orthorhombic BrH$_4$INa$_2$O$_2$ (Pmm2)
functional: r²SCAN+D3(BJ)-ATM
V/N: 17.0 Å³/atom

orthorhombic Co$_3$Si$_5$Tb$_2$ (Ibam)
functional: r2SCAN
density of states at the Fermi level: 0.46 per eV per atom

tetragonal CdMgS$_2$ (P4/mmm)
functional: r2SCAN
per-atom electron population of the occupied Cd(4d) states: 10
occupied Cd 4d band centre relative to the VBM: -8.01 eV
per-atom electron population of the occupied S(3p) states: 5.4
occupied S 3p band centre relative to the VBM: -2.47 eV

monoclinic PdSi$_2$Ti$_2$ (C2/m)
functional: r2SCAN
ε$_2$^inter(0.5 eV): 68
ε$_2$^inter(0.75 eV): 42
ε$_2$^inter(1 eV): 38
ε$_2$^inter(1.25 eV): 33
ε$_2$^inter(1.5 eV): 24
ε$_2$^inter(2 eV): 19

orthorhombic Al$_3$As$_2$GaP$_2$ (Amm2), 4 GPa
functional: TM
theoretical energy gap: 1.14 eV

orthorhombic BaCuMgSe$_3$ (Cmcm)
functional: r2SCAN
K$_0$: 46 GPa

hexagonal As$_4$LaPd$_6$ (P$\bar{6}$m2)
functional: r2SCAN
ε$_2$^inter(3 eV): 12
ε$_2$^inter(5 eV): 7.7

Al2NbO5 (P21/c)
functional: r²SCAN+rVV10
theoretical smallest direct band-gap energy E$_g$,dir: 0.72 eV